## InSbS3 (Pnma), (101) surface, ending in Sb over S and S
r²SCAN+rVV10 results
calculated gap at face: 0.73 eV

## Sr8PtSi2O14 (C2), (100) surface, ending in O over O and Sr
DFT-r2SCAN results
calculated gap at face: 2.62 eV

## Ca3InP3 (Pnma), (100) slab, half a plane of P termination above Ca, Ca, P, Ca, InP, InP, Ca, P, Ca, Ca and 2 P
DFT-r2SCAN results
calculated gap at face: 1.31 eV

## BaMgMnF7 (P21/c), (12-1) surface, ending in 4 F over F
r²SCAN+U results
calculated gap at face: 1.54 eV